Simulation summary

Within HSE06 hybrid DFT, BaSr3S4 (Cmmm) is found to have a cell volume of 461.5 Å³ and a number of formula units Z of 2.